DFT results

compound  space group  case  method  remark  result
diamond cubic Si  Fd-3m  Ce on Si's site  r2SCAN with HSE06 band edges  -  number of unpaired electrons per defect of charge +1 1; number of unpaired electrons per defect of charge 0 2; number of unpaired electrons per defect of charge -1 1
monoclinic NaSbS2  C2/c  Sn on Sb's site  r2SCAN with HSE06 band edges  further charges may be stable  number of unpaired electrons per defect of charge 0 1; number of unpaired electrons per defect of charge -1 0.00
Ag3 S4 Ta1  P-43m  nitrogen atom occupying a sulfur lattice site  r2SCAN+rVV10 with HSE06 band edges  further charges may be stable  number of unpaired electrons per defect of charge 0 1; number of unpaired electrons per defect of charge -1 0.00
Hf1 P2 S6  Fdd2  fluorine atom occupying a sulfur lattice site, site multiplicity 16, Wyckoff letter b, coordinates 0.01, 0.27, 0.33  r2SCAN+rVV10 with HSE06 band edges  -  number of unpaired electrons per defect of charge +1 0.00; number of unpaired electrons per defect of charge 0 1; number of unpaired electrons per defect of charge -1 0.00
Cs1 Cu1 S4  P2₁2₁2₁  vacant sulfur site, 4a (0.18, 0.9, 0.1)  r2SCAN+rVV10 with HSE06 band edges  further charges may be stable  number of unpaired electrons per defect of charge 0 0.00; number of unpaired electrons per defect of charge -1 1; number of unpaired electrons per defect of charge -2 0.00
Al2 As1 Sb1  I-42d  silicon atom occupying an aluminum lattice site  r2SCAN+rVV10 with HSE06 band edges  -  number of unpaired electrons per defect of charge +1 0.00; number of unpaired electrons per defect of charge 0 1; number of unpaired electrons per defect of charge -1 0.00
As1 Mg1 P1 Si1  I2₁2₁2₁  iron atom occupying a magnesium lattice site  r2SCAN with HSE06 band edges  -  number of unpaired electrons per defect of charge +1 5; number of unpaired electrons per defect of charge 0 4; number of unpaired electrons per defect of charge -1 3
Ba4 Nb2 O12 Te1  R3m  vacant niobium site, 3a (0, 0, 0.29)  r2SCAN with HSE06 band edges  -  number of unpaired electrons per defect of charge +1 0.00; number of unpaired electrons per defect of charge 0 1; number of unpaired electrons per defect of charge -5 0.00